When In2AsP [Pmn21] is calculated with GFN1-xTB (tight binding), the cell volume V is 217.8 Å³, the number of formula units Z is 2 and the volume per atom is 27.23 Å³. We ran DFT-r2SCAN on orthorhombic CuAgGa2Se4 [Fmm2, No. 42] and found that its volume of the unit cell is 745.6 Å³ and its number of atoms in the cell is 32. We ran DFT (LDA) on triclinic InGaSb2O8 [P-1, No. 2] and found that its cell volume is 138.8 Å³, its number of formula units Z is 1 and its volume per atom is 11.56 Å³. We ran DFT-r2SCAN on orthorhombic Nd2NiPd [Pnma, No. 62] and found that its unit cell volume is 368.8 Å³, its number of formula units Z is 4 and its volume per atom is 23.05 Å³.